CuZn2GaSe4 (space group I-4) | a calculation of effective masses (r2SCAN on HSE06's structure, without spin-orbit coupling) | abs(Ec↑ − Ec↓) 0.00 eV | energy of the next band above the CBM at the same k-point, relative to the CBM 1.68 eV | minimum energy spacing between the highest and second-highest valence bands near the band edge 0.00 eV | mh* along the lightest direction 0.80 m₀ | largest principal effective mass of holes 0.92 m₀ | splitting between the spin-up and spin-down valence band maxima 0.00 eV